Calculated properties

When C$_{24}$H$_{22}$CuN$_4$O$_4$ (space group #2) is calculated with r2SCAN+rVV10, the occupation n_2p per N atom is 3.2, the occupied N 2p band center relative to the valence band maximum is -4.89 eV, the occupation n_1s per H atom is 0.7, the occupied H 1s band center relative to the valence band maximum is -5.81 eV, the occupation n_3d per Cu atom is 9.2 and the occupied Cu 3d band center relative to the valence band maximum is -2.53 eV.
When the interface between VPd$_2$ and InAs(100) is calculated with r2SCAN with HSE06 band edges (remark: this method failed its lab check), the Schottky barrier to the conduction band is -0.35 eV and the Schottky barrier to the valence band is 0.60 eV.
When BeCd$_5$Te$_6$ (space group #156) ((11$\bar{2}$0) biaxial strain, ε = -1.2%) is calculated with GGA-PBEsol, the reciprocal of the direction-averaged inverse hole effective mass is 0.221 m_0, the E$_{strained}$ − E$_{unstrained}$ is 2.096 meV per atom and the ⟨σ$_∥$⟩ (tension positive) is -0.812 GPa.
We ran r²SCAN on the (001) facet of ZnGaTiN$_3$ (space group #4) and found that its surface energy γ is 1.66 J m-2.
When Ce$_2$Pd$_3$Ge$_5$ (space group #72) is calculated with r²SCAN, the Fermi-level DOS projected onto Ce 5d orbitals (per eV per Ce atom) is 0.33, the Fermi-level DOS projected onto Ce 4f orbitals (per eV per Ce atom) is 0.56, the Fermi-level DOS projected onto Pd 4d orbitals (per eV per Pd atom) is 0.23, the Fermi-level DOS projected onto Ge 4s orbitals (per eV per Ge atom) is 0.059 and the Fermi-level DOS projected onto Ge 4p orbitals (per eV per Ge atom) is 0.25.
When the (100) surface of PbZrO3 (space group Amm2) (ending in ZrO2 over PbO, from the bulk band edges) is calculated with r²SCAN, the CBM depth below vacuum is 1.71 eV.
We ran r2SCAN+rVV10 on a Cd(0001)/La$_2$Hf$_2$O$_7$(110) junction (remark: this method failed a lab check: work of separation) and found that its interfacial work of separation is 0.51 J m-2.
When NbV (space group #221) is calculated with r²SCAN, the CIELAB lightness is 80, the CIELAB a* is -1, the colour coordinate b* is 0.00 and the CIE 1976 a,b chroma is 1.